We ran r2SCAN with spin–orbit coupling on BaCa2As2 (space group #164) and found that its Seebeck coefficient S of the undoped material at 900 K is -819 μV K⁻¹. We ran r2SCAN with spin–orbit coupling on La3BO3N2 (space group #62) and found that its Seebeck coefficient along a at zero doping and T = 900 K is -808 μV K⁻¹, its Seebeck coefficient Sb of the undoped material at 900 K is -702 μV K⁻¹ and its thermoelectric power of the undoped crystal parallel to the c axis at 900 K is -348 μV K⁻¹.